Computed values

Within r²SCAN, Ti₆IrPb (space group Pm3̄) is found to have a volume of the unit cell (Z = 1) of 134.8 Å³.
BaCdOTe (space group P6₃mc) was studied in HSEsol, where its volume of the unit cell (Z = 2) equals 218.3 Å³.
GeSb₂STe₃ (space group R3m) was studied in rev-vdW-DF2, where its volume of the unit cell (hexagonal axes, 21 atoms) equals 612.6 Å³.
NdNi₄Tl (space group F4̄3m) was studied in r²SCAN, where its volume of the unit cell (Z = 4) equals 361.2 Å³.
Within vdW-DF, cubic PbZrO3 (space group Pm-3m) is found to have a volume of the unit cell of 75.62 Å³, a number of atoms in the cell of 5 and a volume per atom of 15.12 Å³.
Within r²SCAN, LuCuO2 (space group R-3m) is found to have a volume of the unit cell (hexagonal axes) of 173.6 Å³ and a number of formula units Z of 3.
Within PET-MAD-S 1.6+D3(BJ) (machine-learned potential), CdHg₄Te₅ (space group R3m) is found to have a volume of the unit cell (hexagonal axes, 30 atoms) of 1044 Å³.
Ge₇Si₅ (space group Cm) was studied in r²SCAN, where its volume of the unit cell (24 atoms) equals 517.6 Å³.
AuSc3O6 (space group P-1) was studied in r²SCAN, where its volume of the unit cell (10 atoms) equals 114.6 Å³.
LaIn₃ (space group Pm3̄m) was studied in vdW-DF-cx, where its volume of the unit cell equals 105.0 Å³ and its number of atoms in the cell equals 4.
PdAu₃Cu₂In₃ (space group P6̄2m) was studied in GGA-PBEsol, where its volume of the unit cell (Z = 1) equals 151.5 Å³.
Au2RuSe3 (space group Pm) was studied in r2SCAN+rVV10, where its volume of the unit cell equals 1548 Å³ and its number of atoms in the cell equals 78.